| Compound | Symmetry | Method | Result |
|---|---|---|---|
| LaCoSi₃ | I4mm | DFT (r2SCAN) | cell volume 167.4 Å³; number of atoms in the cell 10 |
| Sr2Pd3AuBi4 | P-4m2 | PET-MAD-S 1.6 (machine-learned potential) | volume of the unit cell (Z = 1) 261.4 Å³ |
| LuThRh₆ | Fm-3m | DFT-PBEsol | unit cell volume (32 atoms) 515.5 Å³ |
| tetragonal diiron boride | I4/mcm | revPBE+D3 | unit cell volume 104.2 Å³; number of formula units Z 4 |